When a (21-31)-oriented β-tellurium trioxide surface is calculated with r2SCAN meta-GGA, the E_surf is 1.32 J m⁻².
We ran r²SCAN+rVV10 on the (110) surface of Li2InAlTe4 (I-4) and found that its E_surf is 0.46 J m⁻².
We ran r²SCAN+rVV10 on a (101)-oriented defect chalcopyrite manganese gallium selenide surface (remark: may be polar) and found that its E_surf is 0.66 J m⁻².
We ran DFT-LDA on a (010)-oriented Ta3Mo surface (P21/m) (film 9.2 angstroms in thickness) (remark: doubtful: it includes the strain energy of another functional's geometry) and found that its E_surf is 2.79 J m⁻².
When a (116)-oriented In2AlP3 surface (I-4m2) is calculated with r2SCAN meta-GGA, the E_surf is 0.80 J m⁻².
When a (110)-oriented HgSnBi2 surface (Fm-3m) (film 5.4 angstroms in thickness) is calculated with r²SCAN+SOC (remark: doubtful: it includes the strain energy of another functional's geometry), the E_surf is 0.15 J m⁻².
We ran r2SCAN meta-GGA on a (102)-oriented CaNiCuP2 surface (P4/nmm) (spin-unpolarized) and found that its E_surf is 0.90 J m⁻².
We ran r2SCAN meta-GGA on a (01-12)-oriented CoNi2 surface (P-3m1) and found that its E_surf is 2.42 J m⁻².
We ran r2SCAN meta-GGA on a (11-20)-oriented MgCd4S3Se2 surface (R3m) (film 4.2 angstroms in thickness) and found that its E_surf is 0.37 J m⁻².
When a (010)-oriented CaYO4 surface (Cm) (film 5.6 angstroms in thickness) is calculated with r2SCAN meta-GGA, the E_surf is 1.05 J m⁻².
When a (100)-oriented CaTiN2 surface (Pmmn) (film 9.0 angstroms in thickness) is calculated with r²SCAN+rVV10, the E_surf is 1.54 J m⁻².
When a (221)-oriented HfGa2Al surface (P4/mmm) is calculated with r2SCAN meta-GGA, the E_surf is 1.06 J m⁻².
When a (11-20)-oriented Cr5Al8 surface (R3m) is calculated with r2SCAN meta-GGA, the E_surf is 1.40 J m⁻².
We ran r²SCAN+D3(BJ) on a (010)-oriented Ti2Se3 surface (P21/m) (film 3.5 angstroms in thickness) and found that its E_surf is 0.68 J m⁻².
We ran r2SCAN meta-GGA on a (110)-oriented cubic rhenium trioxide surface (outermost layer a half-occupied layer of O, subsurface ReO) and found that its E_surf is 0.87 J m⁻².
When a (20-1)-oriented Au3Sn2Sb2 surface (C2/m) (outermost layer Sn, subsurface AuSb) is calculated with r²SCAN+rVV10, the E_surf is 0.69 J m⁻².
When a (101)-oriented Cu2Sc2O5 surface (Pna21) is calculated with r2SCAN meta-GGA (remark: may be polar), the E_surf is 1.31 J m⁻².
When a (10-12)-oriented AgZnScF6 surface (P-31c) (outermost layer 2 F, subsurface 2 F and ZnSc) is calculated with r2SCAN meta-GGA, the E_surf is 0.45 J m⁻².
When a (110)-oriented Sr3Zn2Sn4 surface (C2/m) (film 8.7 angstroms in thickness) is calculated with DFT (PBEsol), the E_surf is 0.67 J m⁻².
We ran r2SCAN meta-GGA on a (110)-oriented MgAg7Zn4 surface (Cmmm) and found that its E_surf is 1.04 J m⁻².
When the (11-20) surface of WOs3Ir3 (P63/m) is calculated with r2SCAN meta-GGA, the E_surf is 3.71 J m⁻².
When the (011) surface of BaCuScSe3 (Cmcm) (ending in Cu over 2 Se) is calculated with r2SCAN meta-GGA, the E_surf is 0.49 J m⁻².
When a (11-23)-oriented Sc2WOs3 surface (P63/mmc) is calculated with DFT-LDA, the E_surf is 2.87 J m⁻².
We ran r2SCAN meta-GGA on a (101)-oriented D022 vanadium trialuminide surface (I4/mmm) (outermost layer a half-occupied layer of Al, subsurface Al and V) and found that its E_surf is 2.03 J m⁻².